| crystal | symmetry | theory | unit cell volume (Z = 1) [Å³] |
|---|---|---|---|
| ScKF4 | P4/mmm | WC | 79.83 |